formula & space group & method & remark & result \\
\hline
Ga3SeS & P2/m & SevenNet-0 (machine-learned potential) & doubtful: it relaxed to a cell whose proportions differ from the given one's by over 8% & volume of the unit cell (10 atoms) 222.2 Å³; volume per atom 22.22 Å³ \\
CrMnCo4GaSn & P4/mmm & r2SCAN & - & volume of the unit cell 98.48 Å³; number of formula units Z 1 \\
Li16Cu5Al11 & F-43m & r2SCAN & - & volume of the unit cell (Z = 4) 1837 Å³; volume per atom 14.35 Å³ \\
Cd6S3Se2Te & R3m & PBEsol & - & volume of the unit cell (hexagonal axes, Z = 3) 982.3 Å³; volume per atom 27.29 Å³ \\
GeSnC2 & R3m & rev-vdW-DF2 & - & volume of the unit cell (hexagonal axes) 170.5 Å³; number of atoms in the cell 12 \\
Ba2GaSe4 & P21/c & PBEsol & - & volume of the unit cell 1660 Å³; number of atoms in the cell 56 \\
MoO2I2 & C2/c & vdW-DF-cx & - & volume of the unit cell (Z = 4) 476.5 Å³ \\
Sr5Al2As6 & Pbam & r²SCAN+rVV10 & - & volume of the unit cell (Z = 2) 699.9 Å³; volume per atom 26.92 Å³ \\
InAl2As3 & P3m1 & PBE & - & volume of the unit cell 152.4 Å³; number of atoms in the cell 6 \\
antifluorite magnesium germanide & - & r2SCAN & - & volume of the unit cell 256.6 Å³; number of formula units Z 4 \\
AlGa3Sb4 & P-43m & PET-OMAD-S (machine-learned potential) & - & volume of the unit cell 229.4 Å³; number of formula units Z 1 \\
Li3U2ZrS6 & C2/m & r2SCAN & - & volume of the unit cell 476.9 Å³; number of atoms in the cell 24 \\
Sb2Te2S & C2/m & LDA & - & volume of the unit cell (Z = 2) 280.8 Å³ \\
hcp cadmium metal & - & PBE & - & volume of the unit cell (2 atoms) 45.37 Å³ \\
LaYSeS & R3m & PET-OMat-S (machine-learned potential) & - & volume of the unit cell (hexagonal axes) 295.8 Å³; number of formula units Z 3; volume per atom 24.65 Å³ \\
InCu3Ni2Sn2 & C2/m & PET-OMat-S (machine-learned potential) & - & volume of the unit cell 249.6 Å³; number of formula units Z 2 \\
Sr2IrVO6 & I4/m & PET-OMat-S (machine-learned potential) & - & volume of the unit cell 243.2 Å³; number of atoms in the cell 20; volume per atom 12.16 Å³ \\
Ca4PdIn & C2/c & PBEsol & - & volume of the unit cell (Z = 4) 704.2 Å³ \\
In3Al2Ga2Sb2As5 & Cm & PBEsol & - & volume of the unit cell 743.6 Å³; number of formula units Z 2 \\
gamma-titanium aluminide & P4/mmm & revTPSS & - & volume of the unit cell 31.75 Å³; number of formula units Z 1 \\
InGa2AsSb2 & P3m1 & MS0 & - & volume of the unit cell (6 atoms) 173.0 Å³ \\
Ba4NiPt & P2/m & HISS & - & volume of the unit cell (Z = 1) 273.2 Å³ \\
YZrSn & I4/mmm & r²SCAN+rVV10 & - & volume of the unit cell (Z = 4) 312.8 Å³ \\
MgTiAgIn & P4mm & HSE06 & - & volume of the unit cell 76.30 Å³; number of atoms in the cell 4; volume per atom 19.08 Å³ \\